tetragonal CaSc2Ni3 (P4/mmm, No. 123); r2SCAN; plasma frequency 5.47 eV; rms Fermi velocity 5.58 ×10⁵ m/s; resistivity times mean free path 9.68 ×10⁻¹⁶ Ω m²; lowest plasma frequency 5.03 eV; highest plasma frequency 5.68 eV; resistivity times mean free path along best axis 9.17 ×10⁻¹⁶ Ω m²
tetragonal RuCo2NiAl4 (P4/mmm, No. 123); PBEsol; magnetic moment 0.00 μB/atom
tetragonal MnPt6Ni (P4/mmm, No. 123); HISS; magnetic moment 0.84 μB/atom
orthorhombic Ca3InN3 (Cmcm, No. 63), 600 K; r2SCAN; lattice thermal conductivity (a) 2.8 W/(m K); lattice thermal conductivity (b) 2.4 W/(m K); lattice thermal conductivity (c) 3.0 W/(m K)